r²SCAN predicts that Ba₄Nb₂TeO₁₂ (space group R3m, no. 160) (T = 600 K) has a frequency below which phonons contribute 50% of κ_L in 100 nm grains of 55 cm⁻¹ and a frequency below which phonons contribute 90% of κ_L in 100 nm grains of 248 cm⁻¹.

r²SCAN+rVV10 predicts that BaGd2S4 (space group Pnma) (at 600 K) has a frequency below which phonons contribute 50% of κ_L in 100 nm grains of 50 cm⁻¹ and a frequency below which phonons contribute 90% of κ_L in 100 nm grains of 107 cm⁻¹.

r²SCAN gives Al₂CS (space group P4̄m2, no. 115) (T = 300 K) a frequency below which phonons contribute 50% of κ_L in 100 nm grains of 191 cm⁻¹ and a frequency below which phonons contribute 90% of κ_L in 100 nm grains of 316 cm⁻¹.

r²SCAN+rVV10 gives divanadium pentoxide (space group C2/m, no. 12) (T = 600 K) a frequency below which phonons contribute 50% of κ_L in 100 nm grains of 107 cm⁻¹ and a frequency below which phonons contribute 90% of κ_L in 100 nm grains of 668 cm⁻¹.